First-principles data

Compound & Space group & Method & Volume of the unit cell [Å³] & Number of formula units Z \\
\hline
Sc2CuInO5 & P3m1 & r²SCAN+rVV10 & 109.3 & 1 \\